At the r²SCAN level, rhombohedral holmium oxyfluoride shows an electronic contribution to the dielectric constant of 3.25, an ε_ion of 8.98, a refractive index of 1.80, a Δn of 0.058, a sub-bandgap reflectance of 0.082 and an optical polarizability of 3.92 Å³ per formula unit. When HoOF (phase not stated) is measured, the refractive index is 1.785 (at 589 nm). At the r²SCAN level, Zr2TiS4 (space group C2/m, no. 12) shows a net spin moment of 0.00 μB/atom. At the r2SCAN+U level, Ba10Y5Cu15O32 (space group P-1) shows a ΔEf of -2.15 eV per atom. At the r²SCAN level, KNa2VO8 (space group I-42m, no. 121) shows a CBM effective mass of 2.69 m₀. According to r²SCAN, YTiF7 (space group P21/c) has an electron mass parallel to the b-axis of 11 m₀ and an electron effective mass in a direction tilted 3 degrees from the c axis of 28 m₀. At the r²SCAN level, Sc3P (space group Pnma, no. 62) shows a single-axis rms displacement u_rms (Sc, 298 K) of 0.086 Å and a single-axis rms displacement u_rms (P, 298 K) of 0.083 Å. According to r2SCAN+rVV10, BiIrF8 (space group P21/m, no. 11) (remark: has imaginary modes) has a wavenumber of the most imaginary phonon mode of -19 cm^-1, a phonon cutoff frequency of 695 cm^-1 and a highest Γ-point LO phonon wavenumber of 692 cm^-1. At the r²SCAN level, In8Ga3Bi2 (space group C2/m, no. 12) shows an In 5s orbital occupancy per atom of 1.3, an EF-referenced center of mass of the occupied In 5s partial DOS of -4.72 eV, an In 5p orbital occupancy per atom of 1.7, an EF-referenced center of mass of the occupied In 5p partial DOS of -3.57 eV, a Ga 4s orbital occupancy per atom of 1.2 and an EF-referenced center of mass of the occupied Ga 4s partial DOS of -5.73 eV. At the r2SCAN+rVV10 level, amorphous Al39Hf25Sr21Y15 oxide (remark: a learned potential made the glass) shows an isochoric specific heat capacity from harmonic phonons at 500 K of 0.498 kJ/(kg K) and an isochoric specific heat capacity from harmonic phonons at 600 K of 0.517 kJ/(kg K). According to r²SCAN, the ordered Rb0.5Li0.5Br (001) surface (space group Immm, no. 71) (7.7 Å film) has a surface electron affinity (EA) of 1.81 eV. At the BLYP level, RbSn2Br5 (space group I4/mcm, no. 140) shows a ΔEf of -1.08 eV per atom. At the r²SCAN level, Zr2Ge2PS (space group P4mm, no. 99) shows a shear modulus of 81 GPa and a tensile modulus of 200 GPa. At the PBEsol+D3 level, Li4OBr2 (space group I4/mmm, no. 139) (+2.25% uniaxial strain along [110]) shows a lowest ω_opt(Γ) (< 0 if imaginary) of 86.67 cm^-1. According to r²SCAN, VCo3S4 (space group P-43m, no. 215) has a lowest ω_opt(Γ) (< 0 if imaginary) of 118.3 cm^-1. At the r2SCAN+U level, Ba4FeRh2O9 (space group P321) shows an electron effective mass along the c axis of 0.78 m₀. At the Boltzmann equation in r2SCAN level, barium aluminum niobate (space group Fm-3m, no. 225) (temperature: 600) shows a directionally averaged lattice contribution to the thermal conductivity at 600 K (DFT, r2SCAN) of 4.3 W/m-K, a minimum over directions of the lattice thermal conductivity κl at 600 K from r2SCAN Boltzmann transport of 4.29 W/m-K, a κL,max/κL,min at 600 K (r2SCAN, BTE) of 1.00, an average relative linewidth ⟨Γ/ω⟩ at 600 K from the r2SCAN phonon Boltzmann equation of 4.60 % and a ratio of coherence conductivity κc to total lattice thermal conductivity κL at 600 K (BTE with the r2SCAN functional) of 15.00 %.